Computed values

strontium platinum zinc silicide (Sr2Pt3ZnSi4) (P-4m2), neutral silicon-site vacancy (VSi), at (0, 0.5, 0.87), Wyckoff 2g, in the Si-rich regime by DFT (r2SCAN) -> unrelaxed formation energy E_f 2.15 eV, change in net magnetic moment 0.0 μB
platinum silicide (Pt3Si) (C2/m), neutral silicon-site vacancy (VSi), Si-rich regime by DFT (r2SCAN) -> unrelaxed formation energy E_f 2.82 eV, change in net magnetic moment 0.0 μB
Al11O15N (P1), neutral nitrogen-site vacancy (VN), N-rich regime by DFT (r2SCAN) -> unrelaxed formation energy E_f 6.80 eV, change in net magnetic moment 1 μB
vanadium silicide (V6Si5) (Ibam), neutral silicon-site vacancy (v_Si), 4a position, fractional coordinates 0, 0, 0.25, silicon-rich environment by DFT (r2SCAN) -> unrelaxed formation energy E_f 2.93 eV, change in net magnetic moment -0.9 μB
LuRb2Si4O10F (P21/m), neutral rubidium-site vacancy (VRb), 2e site (0.08, 0.25, 0.08), under Rb-rich conditions by DFT (r2SCAN) -> unrelaxed formation energy E_f 5.99 eV, change in net magnetic moment 1 μB
Fe2BaOS2 (Pmmn), neutral oxygen-site vacancy (VO), O-rich regime by DFT (r2SCAN) -> unrelaxed formation energy E_f 5.45 eV, change in net magnetic moment 0.0 μB